First-principles data

| crystal | symmetry | case | method | remark | result |
|---|---|---|---|---|---|
| SrAuIn2Ge | No. 107 | - | r2SCAN meta-GGA | - | phonon energy below which half of the resistivity at 77 K lies 7.6 meV |
| PdAgCuS4 | No. 74 | P = 3 GPa | HSE06 hybrid DFT | - | calculated band gap 0.00 eV |
| Ru3O8 | No. 14 | - | PBEsol+DMFT at 600 K, paramagnetic | - | mass enhancement by DMFT 1.24; electronic heat capacity coefficient γ by DMFT, per formula unit 11.9 mJ/(mol K²); largest instantaneous local moment along one axis by DMFT 1.70 μB; paramagnet's largest lasting local moment along one axis by DMFT 0.27 μB; paramagnet's gap by DMFT 0.0 eV |
| Ca2Pt5Si2 | No. 123 | - | r2SCAN meta-GGA | - | unscreened plasma energy of free electrons 3.65 eV; least unscreened plasma energy over polarisations 3.34 eV; lowest plasmon 13.28 eV; plasmonic quality −ε1/ε2 at 633 nm 0.26; sunlight absorbed by an opaque piece 37 %; daylight through a 10 nm film 19 % |
| Zn2SnO4 | Cmmm | - | r2SCAN meta-GGA | - | rms displacement along one axis at 0 K (Zn) 0.043 Å; rms displacement along one axis at 0 K (Sn) 0.031 Å; rms displacement along one axis at 0 K (O) 0.055 Å |
| Er(SeO3)F | No. 14 | - | HSE06 hybrid DFT | - | electronic permittivity 3.27; refractive index 1.81; birefringence 0.150; reflectance below the gap 0.083; electronic polarisability 8.07 Å³ per formula unit |
| AlBN2 | No. 31 | P = 12 GPa | DFT (PBEsol) | - | lowest optical phonon at the zone centre (negative if imaginary) 281.4 cm⁻¹; mean lattice thermal conductivity at 300 K 115.5 W/(m K); mean lattice thermal conductivity at 300 K with a single isotope of each element 118.4 W/(m K) |
| Pb6Se5 | No. 12 | - | r2SCAN meta-GGA | - | density of states within about 0.4 eV of the Fermi level 0.174 states/eV per atom |
| Be3MgTe4 | P-43m | - | DFT (PBEsol) | - | lowest optical phonon at the zone centre (negative if imaginary) 74.74 cm⁻¹ |
| FeCoPd6 | No. 123 | -2.25% biaxial strain in (001), no Poisson relaxation | DFT (PBEsol) | - | energy relative to the unstrained cell 20.39 meV/atom; mean in-plane stress, positive in tension -11.15 GPa |
| Sr3Rh2Sn7 | Cmmm | - | r2SCAN meta-GGA | - | mean Bader charge (Sr) 1.36 e; mean Bader charge (Rh) -1.07 e; mean Bader charge (Sn) -0.28 e |
| Y3MgZn2 | No. 123 | - | r2SCAN meta-GGA | - | resistivity times mean free path along worst axis 21.2 ×10⁻¹⁶ Ω m²; spin polarisation of current 5 % |
| CsBaCdGaTe4 | No. 15 | - | HSE06 hybrid DFT | - | calculated least direct gap 1.69 eV; density 5.10 g/cm³; energy above competing phases 83 meV/atom |
| RuP3 | No. 2 | - | r2SCAN meta-GGA | - | formation energy -0.61 eV/atom |
| Pm-3m LuPd(110) on C2/c VS4(11-1) | - | - | r2SCAN+rVV10 with HSE06 band edges | this method failed a lab check: a barrier's change between two metals on one substrate | electron barrier 0.87 eV; hole barrier 0.69 eV |
| Mg3In4Ga | No. 12 | - | r2SCAN meta-GGA | - | width of hyperbolic range 0.00 eV; mean interband ε2 from 800 to 2500 nm 71 |
| plutonium(III) oxysulfide (Pu2O2S) | No. 164 | - | r2SCAN meta-GGA | - | net magnetic moment 0.00 μB/atom |
| AuInSSe | I212121 | - | SevenNet-0 (machine-learned potential) | without LO-TO splitting | highest zone-center phonon frequency 267 cm-1 |
| V5Cr5P6 | No. 38 | - | r2SCAN meta-GGA | - | electrons per atom (filled shells, V 3d) 4.1; band centre from the Fermi level (filled shells, V 3d) -2.15 eV; electrons per atom (filled shells, Cr 3d) 5.4; band centre from the Fermi level (filled shells, Cr 3d) -2.57 eV; electrons per atom (filled shells, P 3p) 3.6; band centre from the Fermi level (filled shells, P 3p) -5.46 eV |
| Eu2IrH5 | I4mm | - | r2SCAN meta-GGA | - | site moments (Eu) 6.75 μB; site moments (Ir) -0.04 μB |
| Al2SnS4 | Cccm | - | r2SCAN meta-GGA | - | electrons per atom (filled shells, Al 3p) 1.6; electrons per atom (filled shells, Sn 5s) 1.9; band centre from the valence band top (filled shells, Sn 5s) -5.16 eV; electrons per atom (filled shells, Sn 5p) 1.4; electrons per atom (filled shells, S 3p) 4.7; band centre from the valence band top (filled shells, S 3p) -2.60 eV |
| CsLu7S11 | No. 64 | - | B3LYP | - | calculated least direct gap 3.51 eV |
| Rb3PTe4 | No. 217 | - | r2SCAN meta-GGA | - | lowest optical phonon at the zone centre (negative if imaginary) 30.47 cm⁻¹ |
| VMo4 | No. 12 | (001) slab, d_slab = 8.0 Å | r2SCAN+SOC | - | work function 3.96 eV |
| ZnCd2Se3 | No. 156 | under uniaxial strain of -2% in the [0001] direction | HSE06 hybrid DFT | - | lattice constant a 4.258 Å; lattice constant c 20.46 Å; density 5.447 g/cm³; mean distance to the nearest neighbour 2.554 Å; shortest distance from Cd to its first shell of neighbours 2.623 Å; longest distance from Cd to its first shell of neighbours 2.638 Å |
| WPd5Au4 | No. 123 | - | r2SCAN meta-GGA | - | states at the Fermi level 0.48 per eV per atom |
| RbSrScCl6 | No. 163 | - | r2SCAN+SOC | - | valence spin splitting 0.00 meV; valence spin splitting coefficient α 0.00 eV Å; conduction spin splitting 0.00 meV; conduction spin splitting coefficient α 0.00 eV Å |
| Cs2HfMo3O12 | No. 15 | - | HSE06 hybrid DFT | - | calculated band gap 5.28 eV |
| MnFeAlB2 | No. 38 | - | r2SCAN meta-GGA | - | shear modulus 149 GPa; Young's modulus 355 GPa; Poisson ratio 0.19; density 5.76 g/cm³; hydrostatic bulk modulus 193 GPa; universal anisotropy index 0.11 |
| YFeSn3 | Amm2 | 119Sn Mössbauer spectrum | r2SCAN meta-GGA | - | mean isomer shift against CaSnO3 or SnO2 2.11 mm/s |
| TiN(001) on ZnO(11−20) (wurtzite structure) | - | - | r2SCAN+rVV10 | - | spacing 2.03 Å |
| Mg3Ag2Zn9 | No. 71 | - | r2SCAN meta-GGA | - | reflectance (450 nm) 74 %; reflectance (550 nm) 78 %; reflectance (633 nm) 78 %; reflectance (650 nm) 78 % |